{"formula": "nickel diantimonide/InAlP₂(001)", "xc": "r2SCAN", "interface energy [J/m²]": 0.76}
{"formula": "pentatitanium trisilicide/silicon(110), with Ge segregated at the interface", "xc": "r2SCAN", "interface energy [J/m²]": 0.70}
{"formula": "diruthenium phosphide/β-Ga₂O₃(001)", "xc": "r2SCAN", "interface energy [J/m²]": 1.79}
{"formula": "platinum dialuminide/4H-SiC(0001)", "xc": "r2SCAN", "interface energy [J/m²]": 2.08}